Simulation summary

gallium aluminum nitride (GaAlN2) [P3m1], H interstitial defect
functional: HSE06
transition level ε(+1/−1) measured from the VBM: 2.77 eV
transition level ε(+1/−1) measured down from the CBM: 1.44 eV

monoclinic hafnium dioxide, complex of a La substitutional on Hf and a Cu interstitial defect
functional: HSE06
transition level ε(+2/+1) measured from the VBM: 0.93 eV
transition level ε(+2/+1) measured down from the CBM: 4.76 eV
transition level ε(+1/0) measured from the VBM: 2.61 eV
transition level ε(+1/0) measured down from the CBM: 3.08 eV
transition level ε(0/−2) measured from the VBM: 5.00 eV
transition level ε(0/−2) measured down from the CBM: 0.69 eV

c-boron nitride, complex of a C substitutional on B and a H interstitial defect
functional: PBE0
transition level ε(+2/+1) measured from the VBM: 1.91 eV
transition level ε(+1/0) measured from the VBM: 2.98 eV
transition level ε(0/−2) measured from the VBM: 5.99 eV

2H-tungsten(IV) sulfide [P6_3/mmc], Si substitutional on W
functional: HSE06
transition level ε(0/−1) measured from the VBM: 0.26 eV
transition level ε(0/−1) measured down from the CBM: 1.32 eV
transition level ε(−1/−2) measured from the VBM: 0.93 eV
transition level ε(−1/−2) measured down from the CBM: 0.66 eV

AsCdInS [R3m], Li substitutional on Cd
functional: DD-RSH-CAM
transition level ε(0/−1) measured from the VBM: 0.04 eV
transition level ε(0/−1) measured down from the CBM: 1.06 eV

InSSb [C2/m], Sb-site vacancy
functional: HSE06
transition level ε(0/−1) measured from the VBM: 0.51 eV
transition level ε(0/−1) measured down from the CBM: 0.90 eV
transition level ε(−1/−3) measured from the VBM: 1.26 eV
transition level ε(−1/−3) measured down from the CBM: 0.15 eV

Rb3Pr3P4S16 [P-1], Cl on S's site, site 2i at 0.27 0.08 0.7
functional: r2SCAN+rVV10 with HSE06 band edges
remark: 4f levels left out
transition level ε(+1/0) measured from the VBM: 1.56 eV
transition level ε(+1/0) measured down from the CBM: 1.71 eV
transition level ε(0/−1) measured from the VBM: 1.63 eV
transition level ε(0/−1) measured down from the CBM: 1.64 eV

AgIn2SbTe2 [Cmc2_1], Sr substitutional on Ag
functional: r2SCAN+rVV10 with HSE06 band edges
transition level ε(+1/0) measured from the VBM: 0.47 eV
transition level ε(+1/0) measured down from the CBM: 0.01 eV

ZnAs2 [P43212], interstitial H
functional: r2SCAN with HSE06 band edges
transition level ε(+1/−1) measured from the VBM: 1.09 eV
transition level ε(+1/−1) measured down from the CBM: 0.64 eV

Ag2BInS4 [I-4], Mg substitutional on In
functional: HSE06
transition level ε(0/−1) measured from the VBM: 0.11 eV
transition level ε(0/−1) measured down from the CBM: 2.04 eV

matlockite-type strontium fluoride chloride [P4/nmm], S substitutional on F
functional: HSE06
transition level ε(0/−1) measured from the VBM: 3.22 eV
transition level ε(0/−1) measured down from the CBM: 4.15 eV

Mg2S2SeZn [Cmc2_1], Ho substitutional on Zn
functional: r2SCAN with HSE06 band edges
remark: further charges may be stable; 4f levels left out
transition level ε(+1/0) measured from the VBM: 3.41 eV
transition level ε(+1/0) measured down from the CBM: 0.40 eV